Computed values

According to DFT-r2SCAN, scandium monoselenide (ScSe) in P-6m2 has a magnetic moment of 0.9 μB per formula unit.